rock-salt LuBi (Fm-3m) was studied in r2SCAN+rVV10, where its current spin polarization (I<sub>maj</sub> − I<sub>min</sub>)/(I<sub>maj</sub> + I<sub>min</sub>) equals 0.00 %, its root-mean-square band velocity at E<sub>F</sub> equals 7.45 10⁵ m/s, its min. plasma freq. over all directions equals 2.37 eV, its resistivity × mean free path (ρλ) equals 66.9 10⁻¹⁶ Ω m², its ρλ along the best axis equals 66.9 10⁻¹⁶ Ω m² and its worst-axis ρλ product equals 66.9 10⁻¹⁶ Ω m².
Within r2SCAN+rVV10, Hf<sub>3</sub>ZnN (Cmcm) is found to have a current spin polarization (I<sub>maj</sub> − I<sub>min</sub>)/(I<sub>maj</sub> + I<sub>min</sub>) of 0.00 %, a root-mean-square band velocity at E<sub>F</sub> of 3.89 10⁵ m/s, a min. plasma freq. over all directions of 2.62 eV, a resistivity × mean free path (ρλ) of 13.7 10⁻¹⁶ Ω m², a ρλ along the best axis of 8.0 10⁻¹⁶ Ω m² and a worst-axis ρλ product of 27.5 10⁻¹⁶ Ω m².
Sc14Ni3Ga3 (P42/nmc) was studied in r2SCAN, where its current spin polarization (I<sub>maj</sub> − I<sub>min</sub>)/(I<sub>maj</sub> + I<sub>min</sub>) equals 0.00 %.
Within r2SCAN, LaMgSb<sub>2</sub> (Pbcm) is found to have a current spin polarization (I<sub>maj</sub> − I<sub>min</sub>)/(I<sub>maj</sub> + I<sub>min</sub>) of 0.00 %, a min. plasma freq. over all directions of 0.29 eV, a maximum ω<sub>p</sub> along any direction with the r2SCAN meta-GGA of 5.63 eV, a resistivity × mean free path (ρλ) of 46.0 10⁻¹⁶ Ω m², a ρλ along the best axis of 17.9 10⁻¹⁶ Ω m² and a root-mean-square band velocity at E<sub>F</sub> of 9.12 10⁵ m/s.